r2SCAN predicts that monoclinic CaNdNi₆ intermetallic (space group Pm, No. 6) (remark: 4f moments left out; the magnetic order is undecided) has a net moment of 1.49 μB/formula unit. PBEsol gives tetragonal europium cobalt ruthenium silicide (EuCoRuSi₂) (space group I4̄m2, No. 119) (remark: another spin order may be lower) a net moment of 6.76 μB/formula unit. BLYP gives orthorhombic V₄Co₂Ni₂SiGe₃ (space group Fmm2, No. 42) (remark: another spin order may be lower) a net moment of 1.9 μB/formula unit. HSE06 predicts that trigonal cadmium manganese selenide (CdMnSe₂) (space group P3m1, No. 156) (remark: other calculations of this phase find no net moment) has a net moment of 5.0 μB/formula unit.